DFT results

B2 MgY (space group Pm-3m), +2.4% uniaxial strain along [110], other dimensions held / GGA-PBEsol / bulk resistivity at room temperature: 46.3 μΩ cm
HfRh3 (space group Pm-3m, cubic) / GGA-PBEsol / mass density: 13.71 g/cm³ / avg. NN distance r_NN: 2.753 Å / lattice parameter a: 3.893 Å / mean bond length between the Rh site and its 12 nearest neighbours: 2.753 Å [experiment: a = 3.916 Å (Cu3Au type)]
NiAs-type NiTe (space group P63/mmc, hexagonal) / GGA-PBEsol / frequency of the lowest Γ-point optical mode (negative values denote imaginary frequencies): 101.0 cm-1 / basal-plane resistivity due to electron-phonon scattering at room temperature: 17.62 μΩ cm / ρ_ph(300 K) along c: 13.00 μΩ cm / electron-phonon interaction constant lambda: 0.471 / electron mean free path λ (300 K): 6.176 nm
LiYPd2P2 (space group P63/mmc, hexagonal) / GGA-PBEsol / mean atomic volume: 15.5 Å³/atom